First-principles data

β-gallium(III) oxide, cobalt interstitial (Co$_{\mathrm{i}}$) by r2SCAN with HSE06 band edges (remark: further charges may be stable) -> zero-phonon energy for electron capture at a centre of charge +3 2.58 eV, classical barrier for electron capture by multiphonon emission at a center of charge +3 0.84 eV, PL peak position for radiative electron capture by the +3 charge state 1.71 eV
SrCa(CO3)2 (Pmc21), O vacancy, site 2b at 0.5 0.15 0.88 by r2SCAN with HSE06 band edges -> zero-phonon energy for electron capture at a centre of charge +1 4.10 eV, E$_{rel}$ (e⁻ capture at q = +1) 1.80 eV, avg. phonon energy (e⁻ capture at q = +1) 101 meV, lower limit of the Huang-Rhys parameter for electron capture at q = +1 17.8, classical barrier for electron capture by multiphonon emission at a center of charge +1 0.74 eV, PL peak position for radiative electron capture by the +1 charge state 2.31 eV
silver tellurite (Ag$_{2}$TeO$_{3}$) (#14), oxygen vacancy (V$_{\mathrm{O}}$), site multiplicity 4, Wyckoff letter e, coordinates 0.14 0.61 0.63 by r2SCAN with HSE06 band edges (remark: further charges may be stable; From another starting structure this defect rearranged the whole cell, so a lower form exists, its energies are upper limits, and its levels may be wrong) -> zero-phonon energy for electron capture at a centre of charge +1 2.00 eV, E$_{rel}$ (e⁻ capture at q = +1) 0.46 eV, avg. phonon energy (e⁻ capture at q = +1) 42 meV, classical barrier for electron capture by multiphonon emission at a center of charge +1 1.31 eV, PL peak position for radiative electron capture by the +1 charge state 1.55 eV, free-to-bound emission linewidth at room temperature (electron capture in charge state +1) 0.40 eV
chalcopyrite AgGaS2 (I-42d), N on S's site by hybrid DFT (HSE06) -> zero-phonon energy for electron capture at a centre of charge 0 1.66 eV, E$_{rel}$ (e⁻ capture at q = 0) 0.31 eV, avg. phonon energy (e⁻ capture at q = 0) 37 meV, lower limit of the Huang-Rhys parameter for electron capture at q = 0 8.3, classical barrier for electron capture by multiphonon emission at a center of charge 0 1.49 eV, PL peak position for radiative electron capture by the 0 charge state 1.36 eV
Bi3(TeO6)(BO3) (P63), Te on Bi's site by r2SCAN with HSE06 band edges -> zero-phonon line for hole capture in charge state -3 2.31 eV, d$_{FC}$ (hole capture, initial charge state -3) 0.89 eV, mean phonon energy of the q → q + 1 hole-capture transition with q = -3 36 meV, HR factor S, lower limit (h⁺ capture, charge state -3) 24.4, classical activation barrier to radiationless hole capture at a centre of charge -3 0.57 eV, emission maximum assuming radiative hole capture by a center of charge -3 1.43 eV
Sr$_{3}$CaHf$_{4}$O$_{12}$ (#6), niobium at the hafnium position (Nb$_{\mathrm{Hf}}$), 2c position, (x, y, z) = (0.49, 0.25, 0.97) by r2SCAN with HSE06 band edges (remark: further charges may be stable) -> zero-phonon line for hole capture in charge state 0 4.41 eV, d$_{FC}$ (hole capture, initial charge state 0) 1.01 eV, mean phonon energy of the q → q + 1 hole-capture transition with q = 0 82 meV, HR factor S, lower limit (h⁺ capture, charge state 0) 12.3, classical activation barrier to radiationless hole capture at a centre of charge 0 2.84 eV, emission maximum assuming radiative hole capture by a center of charge 0 3.40 eV
Cd$_{2}$BeO$_{3}$ (#36), lithium at the cadmium position (Li$_{\mathrm{Cd}}$) by r2SCAN with HSE06 band edges -> zero-phonon energy for electron capture at a centre of charge 0 1.44 eV, E$_{rel}$ (e⁻ capture at q = 0) 0.85 eV, avg. phonon energy (e⁻ capture at q = 0) 67 meV, lower limit of the Huang-Rhys parameter for electron capture at q = 0 12.7, classical barrier for electron capture by multiphonon emission at a center of charge 0 0.10 eV
Y$_{2}$ZnS$_{4}$ (#62), native yttrium interstitial (Y$_{\mathrm{i}}$) by r2SCAN with HSE06 band edges (remark: further charges may be stable) -> zero-phonon line for hole capture in charge state +2 2.10 eV, d$_{FC}$ (hole capture, initial charge state +2) 0.42 eV, mean phonon energy of the q → q + 1 hole-capture transition with q = +2 31 meV, HR factor S, lower limit (h⁺ capture, charge state +2) 13.2, classical activation barrier to radiationless hole capture at a centre of charge +2 1.71 eV, emission maximum assuming radiative hole capture by a center of charge +2 1.68 eV
indium(III) bromide (InBr$_{3}$) (#148), copper interstitial (Cu$_{\mathrm{i}}$) by r2SCAN+rVV10 with HSE06 band edges (remark: further charges may be stable) -> zero-phonon energy for electron capture at a centre of charge +2 2.90 eV, E$_{rel}$ (e⁻ capture at q = +2) 0.60 eV, avg. phonon energy (e⁻ capture at q = +2) 16 meV, lower limit of the Huang-Rhys parameter for electron capture at q = +2 37.9, PL peak position for radiative electron capture by the +2 charge state 2.30 eV
Cs$_{4}$Mg$_{3}$H$_{10}$ (#64), native magnesium interstitial (Mg$_{\mathrm{i}}$) by r2SCAN with HSE06 band edges (remark: further charges may be stable) -> zero-phonon line for hole capture in charge state +1 2.61 eV, d$_{FC}$ (hole capture, initial charge state +1) 1.62 eV, mean phonon energy of the q → q + 1 hole-capture transition with q = +1 78 meV, classical activation barrier to radiationless hole capture at a centre of charge +1 0.15 eV, emission maximum assuming radiative hole capture by a center of charge +1 0.99 eV, PL band width W(300 K) for hole capture by the +1 state 0.88 eV
stillwellite-type LaSiBO$_{5}$ (#144), phosphorus at the silicon position (P$_{\mathrm{Si}}$) by r2SCAN with HSE06 band edges -> zero-phonon line for hole capture in charge state -3 5.49 eV, d$_{FC}$ (hole capture, initial charge state -3) 1.15 eV, mean phonon energy of the q → q + 1 hole-capture transition with q = -3 66 meV, HR factor S, lower limit (h⁺ capture, charge state -3) 17.3, classical activation barrier to radiationless hole capture at a centre of charge -3 4.11 eV, emission maximum assuming radiative hole capture by a center of charge -3 4.34 eV
silver indium telluride (AgInTe$_{2}$) (#122), tin at the indium position (Sn$_{\mathrm{In}}$) by r2SCAN+rVV10 with HSE06 band edges -> zero-phonon line for hole capture in charge state 0 0.79 eV, d$_{FC}$ (hole capture, initial charge state 0) 0.19 eV, mean phonon energy of the q → q + 1 hole-capture transition with q = 0 14 meV, HR factor S, lower limit (h⁺ capture, charge state 0) 13.5, classical activation barrier to radiationless hole capture at a centre of charge 0 0.46 eV, emission maximum assuming radiative hole capture by a center of charge 0 0.60 eV
Ca$_{2}$LaNbO$_{6}$ (#146), magnesium at the lanthanum position (Mg$_{\mathrm{La}}$) by r2SCAN with HSE06 band edges (remark: further charges may be stable) -> zero-phonon energy for electron capture at a centre of charge 0 4.11 eV, E$_{rel}$ (e⁻ capture at q = 0) 1.37 eV, avg. phonon energy (e⁻ capture at q = 0) 52 meV, lower limit of the Huang-Rhys parameter for electron capture at q = 0 26.3, classical barrier for electron capture by multiphonon emission at a center of charge 0 1.36 eV, PL peak position for radiative electron capture by the 0 charge state 2.74 eV
YSc$_{3}$O$_{6}$ (#206), manganese at the scandium position (Mn$_{\mathrm{Sc}}$) by r2SCAN with HSE06 band edges (remark: further charges may be stable) -> zero-phonon line for hole capture in charge state -1 2.89 eV, d$_{FC}$ (hole capture, initial charge state -1) 1.25 eV, mean phonon energy of the q → q + 1 hole-capture transition with q = -1 56 meV, HR factor S, lower limit (h⁺ capture, charge state -1) 22.5, classical activation barrier to radiationless hole capture at a centre of charge -1 0.54 eV, emission maximum assuming radiative hole capture by a center of charge -1 1.64 eV
Na3Cd2AsO6 (C2/m), Cd vacancy by r2SCAN with HSE06 band edges -> zero-phonon energy for electron capture at a centre of charge -1 1.20 eV, E$_{rel}$ (e⁻ capture at q = -1) 0.99 eV, avg. phonon energy (e⁻ capture at q = -1) 56 meV, lower limit of the Huang-Rhys parameter for electron capture at q = -1 17.6, classical barrier for electron capture by multiphonon emission at a center of charge -1 0.01 eV
ordered ZnTe$_{0.5}$Se$_{0.5}$ (#115), fluorine at the selenium position (F$_{\mathrm{Se}}$) by r2SCAN+rVV10 with HSE06 band edges -> zero-phonon energy for electron capture at a centre of charge 0 1.08 eV, avg. phonon energy (e⁻ capture at q = 0) 10 meV, classical barrier for electron capture by multiphonon emission at a center of charge 0 0.00 eV
CuMg2AlSe4 (I-42m), Cu vacancy by r2SCAN with HSE06 band edges (remark: further charges may be stable) -> zero-phonon energy for electron capture at a centre of charge 0 2.23 eV, E$_{rel}$ (e⁻ capture at q = 0) 0.19 eV, avg. phonon energy (e⁻ capture at q = 0) 34 meV, lower limit of the Huang-Rhys parameter for electron capture at q = 0 5.5, classical barrier for electron capture by multiphonon emission at a center of charge 0 5.57 eV, PL peak position for radiative electron capture by the 0 charge state 2.04 eV
ZnGaON (#29), lithium at the zinc position (Li$_{\mathrm{Zn}}$) by r2SCAN with HSE06 band edges (remark: further charges may be stable) -> zero-phonon energy for electron capture at a centre of charge 0 1.78 eV, E$_{rel}$ (e⁻ capture at q = 0) 0.72 eV, avg. phonon energy (e⁻ capture at q = 0) 54 meV, lower limit of the Huang-Rhys parameter for electron capture at q = 0 13.2, classical barrier for electron capture by multiphonon emission at a center of charge 0 0.39 eV, PL peak position for radiative electron capture by the 0 charge state 1.06 eV
lanthanum orthoantimonate (LaSbO$_{4}$) (#14), oxygen vacancy (V$_{\mathrm{O}}$), site multiplicity 4, Wyckoff letter e, coordinates 0.09 0.12 0.33 by r2SCAN with HSE06 band edges (remark: further charges may be stable) -> zero-phonon line for hole capture in charge state +1 2.50 eV, d$_{FC}$ (hole capture, initial charge state +1) 1.63 eV, mean phonon energy of the q → q + 1 hole-capture transition with q = +1 43 meV, HR factor S, lower limit (h⁺ capture, charge state +1) 38.2, classical activation barrier to radiationless hole capture at a centre of charge +1 0.12 eV, emission maximum assuming radiative hole capture by a center of charge +1 0.87 eV
Bi$_{6}$ZnO$_{7}$(PO$_{4}$)$_{2}$ (#5), bismuth antisite on the zinc site (Bi$_{\mathrm{Zn}}$) by r2SCAN with HSE06 band edges (remark: further charges may be stable) -> zero-phonon energy for electron capture at a centre of charge +3 2.77 eV, E$_{rel}$ (e⁻ capture at q = +3) 1.31 eV, avg. phonon energy (e⁻ capture at q = +3) 71 meV, classical barrier for electron capture by multiphonon emission at a center of charge +3 0.41 eV, PL peak position for radiative electron capture by the +3 charge state 1.46 eV, free-to-bound emission linewidth at room temperature (electron capture in charge state +3) 0.76 eV